Calculated properties

- Ca2Rh2Zn3Ga (Cm): r2SCAN free-carrier plasma frequency 3.65 eV, RMS Fermi velocity 5.33 ×10⁵ m/s, electrical resistivity times electron MFP 21.0 ×10⁻¹⁶ Ω m², ħω_p,min 2.72 eV, maximum plasma frequency 4.22 eV, resistivity scaling figure of merit ρλ for the best axis 16.7 ×10⁻¹⁶ Ω m²
- SrZnInSi2 (Imm2): HISS calculated energy gap 0.00 eV
- Na₃LaPu₂Te₆ (C2/m): r²SCAN+rVV10 formation energy per atom -1.46 eV atom⁻¹
- MnP2 (Pnnm): r2SCAN D(EF) 0.31 per eV per atom
- Zr₃Ti₂Si₃ (P6₃/mcm): r2SCAN modulus of elasticity in shear 97.1 GPa, Young's modulus (Y) 236 GPa, Poisson's ratio ν 0.22, crystallographic density Dx 5.37 g cm⁻³, K 138 GPa, AU 0.16
- TeSe₂ (C2): r²SCAN+rVV10 modulus of elasticity in shear 13.5 GPa, Young's modulus (Y) 33.5 GPa, Poisson's ratio ν 0.25, crystallographic density Dx 5.48 g cm⁻³, K 17.2 GPa, AU 5.8
- Y₂MgAl (P4/mmm): LDA formation energy per atom -0.30 eV atom⁻¹
- MgNi₁₂Al₃ (P4/mmm): r2SCAN width of the energy window where the principal components of Re ε differ in sign 0.00 eV, chroma 3, lightness L* 85, a* (CIE 1976 L*a*b*) -1, b* color value (+ yellow, − blue) 3, lowest principal plasma energy 3.48 eV
- La₆RhBr₁₀ (P1̄): r²SCAN+rVV10 average net Bader charge per La atom 1.65 e, average net Bader charge per Rh atom -2.50 e, average net Bader charge per Br atom -0.74 e
- Na4Ni3MnO8 (C2/m): r²SCAN+U electron effective mass in a direction tilted 13 degrees from the a axis 1.6 mₑ, electron effective mass me* along the b direction 5.3 mₑ, me* at 13° from the ab-plane normal 6.8 mₑ
- Rb₂NaPO₄ (P2₁3): r2SCAN crystallographic density Dx 3.56 g cm⁻³, decomposition energy (negative if stable) 22 meV/atom, energy of cohesion 4.50 eV atom⁻¹
- Ni4Zn3Al (I4/mmm): SevenNet-0 (machine-learned potential) lowest optical-branch frequency at the BZ center (negative for an imaginary mode) 113.2 cm^-1
- SmPtSi (I41md): HSE06 N(E) within ~0.2 eV of EF 0.683 states/eV per atom, spin polarisation in the vicinity of the Fermi level 33.21 %, largest local spin magnetic moment μ_spin 5.227 μB
- L12 TiPd3 (Pm-3m): HSEsol lowest optical-branch frequency at the BZ center (negative for an imaginary mode) 136.6 cm^-1
- GdPt2Sn (P63/mmc): r2SCAN C11 222 GPa, C12 130 GPa, C13 89.9 GPa, C33 188 GPa, C44 52.5 GPa
- palladium disulfide (Pnnm): r2SCAN occupation n_4d per Pd atom 9.0, barycentre of the filled part of the Pd 4d band referenced to the Fermi energy -3.24 eV, occupation n_3p per S atom 4.2, barycentre of the filled part of the S 3p band referenced to the Fermi energy -5.03 eV
- YCl3 (C2/m), at 300 K: r²SCAN+rVV10 lattice thermal conductivity along the a axis 1.3 W m-1 K-1, LTC along the b-axis 1.2 W m-1 K-1, c-axis lattice thermal conductivity 0.60 W m-1 K-1
- Ba₃FeSbO₇ (I4mm): r²SCAN+U formation energy per atom -2.50 eV atom⁻¹
- Y2Hf3Te2 (I4/mmm), compare: mixture: PBEsol volume calculated with the PBEsol functional 24.63 A^3/atom, E_f (PBEsol) -0.760 eV atom⁻¹
- Ba2Al (C2/m), (010) surface, 4.5 Å film: PBEsol N(E) within ~0.2 eV of EF 1.886 states/eV per atom
- Y₂Rh₃PdIn₂ (P3m1): r2SCAN intensity reflection coefficient at 450 nm 52 %, intensity reflection coefficient at 550 nm 57 %, intensity reflection coefficient at 633 nm 57 %, intensity reflection coefficient at 650 nm 58 %
- ScFe₂Si₂ (Pbcm): r2SCAN calculated energy gap 0.23 eV
- Ba2AgPd3Al4 (P-4m2): LDA (remark: doubtful: it includes the strain energy of another functional's geometry) formation energy per atom -0.55 eV atom⁻¹
- Ca₂ZrIr₄Ga₃ (P4̄m2): r2SCAN Re(ε) at 633 nm 0.29, dielectric loss factor ε″ at 633 nm wavelength 20
- BaCa₃Ge₈ (R32), -4.5% uniaxial deformation along [0001]: N12 (remark: without LO-TO splitting) highest phonon wavenumber at q = 0 (without LO–TO splitting) 254 cm^-1
- Tl₃Nd₂YTe₆ (C2/m): r²SCAN+rVV10 nearest-neighbour Y–Te distance 3.10 Å, nearest-neighbour Nd–Te distance 3.17 Å, nearest-neighbour Tl–Te distance 3.42 Å
- Ti₄Cr₂C₃As₃ (C2/c): r2SCAN cell volume per atom 12.7 A^3/atom
- BaGd₂NiO₅ (Immm): r²SCAN+U+rVV10 modulus of elasticity in shear 73 GPa, Young's modulus (Y) 187 GPa
- ZrNbC₂ (R3̄m): r2SCAN bulk elastic modulus 271 GPa
- (211)-oriented chalcopyrite zinc tin arsenide surface: r²SCAN+rVV10 surface energy 0.83 J/m2
- Ag₃PdF₇ (Cm): r2SCAN highest polar LO phonon frequency 578 cm^-1
- V₆IrGa (Pm3̄): r2SCAN cell volume per atom 13.4 A^3/atom